At the r2SCAN+rVV10 level, Rb3ScSb2 [Ibam] shows a c-axis hole mass m_h,c of 0.43 m₀, an effective hole mass parallel to a of 0.94 m₀ and a hole eff. mass (b direction) of 21 m₀.
At the r2SCAN level, RhPSe [P21/c] shows an effective mass of holes in a direction inclined at 8° to [10−1] of 0.18 m₀, an effective mass of holes in a direction inclined at 9° to [101] of 0.41 m₀ and a hole eff. mass (b direction) of 0.87 m₀.
At the r2SCAN+rVV10 level, AgB12H12 [P-1] shows a m_h* (5° from b*) of 3.2 m₀ and a hole mass 5° off the a-axis of 8.2 m₀.
At the r2SCAN+rVV10 level, Tl2Zn2CrSe4 [C2/m] shows an effective mass of holes in a direction inclined at 22° to [101] of 0.82 m₀, a hole eff. mass (b direction) of 2.3 m₀ and an effective mass of holes in a direction inclined at 19° to [10−1] of 18 m₀.
According to r2SCAN+rVV10, KNaTl2Br8 [I-4] has a basal-plane hole effective mass of 2.6 m₀.
At the r2SCAN+rVV10 level, C15H16N2O5 [P2_1, monoclinic] shows a hole eff. mass (b direction) of 2.3 m₀ and an effective hole mass parallel to a of 4.7 m₀.
According to r2SCAN+rVV10, C8H15ClFNO4 [P-1, triclinic] has an effective mass of holes in a direction inclined at 10° to [110] of 10 m₀, an effective mass of holes in a direction inclined at 24° to [1−11] of 31 m₀ and an effective mass of holes in a direction inclined at 18° to [1−1−1] of 43 m₀.
According to r2SCAN+rVV10, Au3KS2 [P-3m1, trigonal] has a basal-plane hole effective mass of 0.36 m₀ and a c-axis hole mass m_h,c of 1.0 m₀.
According to r2SCAN, Li4YOsO6 [C2] has a hole mass 6° off the a-axis of 4.7 m₀, an effective mass of holes at 6° to the ab-plane normal of 11 m₀ and a hole eff. mass (b direction) of 13 m₀.
According to r2SCAN+rVV10, AlScTe3 [Ama2, orthorhombic] has an effective hole mass parallel to a of 0.16 m₀, a c-axis hole mass m_h,c of 0.77 m₀ and a hole eff. mass (b direction) of 2.6 m₀.
At the r2SCAN+rVV10 level, C5H9N2O8Sm [C2221] shows a c-axis hole mass m_h,c of 4.3 m₀, a hole eff. mass (b direction) of 16 m₀ and an effective hole mass parallel to a of 16 m₀.
According to r2SCAN, EuF7K3 [Cm, monoclinic] has a hole eff. mass (b direction) of 17 m₀, a hole mass 3° off the a-axis of 19 m₀ and an effective mass of holes at 3° to the ab-plane normal of 22 m₀.
According to r2SCAN+U, V2O3F3 [P1] has an effective mass of holes in a direction inclined at 26° to [01−1] of 16 m₀.
According to r2SCAN+rVV10, CdO8Te2U [C2/m, monoclinic] has an effective mass of holes normal to the (100) plane of 0.95 m₀, a c-axis hole mass m_h,c of 2.3 m₀ and a hole eff. mass (b direction) of 3.1 m₀.
At the r2SCAN level, scheelite-type europium(II) tungstate shows a basal-plane hole effective mass of 32 m₀.
At the r2SCAN+U+rVV10 level, CdCl4Mn [R-3m, rhombohedral] shows a basal-plane hole effective mass of 2.0 m₀.
According to r2SCAN+rVV10, KNaS4W [P2_1/m, monoclinic] has a hole eff. mass (b direction) of 0.61 m₀, a hole effective mass at 16 degrees from the direction perpendicular to the bc plane of 4.6 m₀ and a hole effective mass m_h* at 16° from [001] of 11 m₀.
According to r2SCAN, barium tantalum oxynitride [P4mm, tetragonal] has a basal-plane hole effective mass of 2.4 m₀ and a c-axis hole mass m_h,c of 0.45 m₀.
According to r2SCAN+U, Ca2F9K3V [P-3m1, trigonal] has a basal-plane hole effective mass of 30 m₀.
According to r2SCAN, BiCsO3 [R-3, rhombohedral] has a basal-plane hole effective mass of 10 m₀ and a c-axis hole mass m_h,c of 9.4 m₀.
At the r2SCAN level, LiMnO6Pu [P-31c, trigonal] shows a basal-plane hole effective mass of 8.4 m₀ and a c-axis hole mass m_h,c of 5.9 m₀.
According to r2SCAN, Ge2O6Sn [C2/c, monoclinic] has an out-of-plane hole effective mass (⊥ ab) of 1.9 m₀, a hole eff. mass (b direction) of 5.3 m₀ and an effective hole mass parallel to a of 11 m₀.
At the r2SCAN+rVV10 level, Cl7Nb3S [P3m1, trigonal] shows a basal-plane hole effective mass of 7.0 m₀ and a c-axis hole mass m_h,c of 11 m₀.
At the r2SCAN level, BaCaCl2H2O2 [P3m1, trigonal] shows a basal-plane hole effective mass of 13 m₀ and a c-axis hole mass m_h,c of 7.1 m₀.